hcp K (P6<sub>3</sub>/mmc) by r2SCAN (remark: doubtful: it includes the strain energy of another functional's geometry) => ΔE vs. BCC 2.86 meV per atom
Na (Im-3m), started as I-43d by WC (remark: doubtful: it includes the strain energy of another functional's geometry) => ΔE vs. BCC 0.07 meV per atom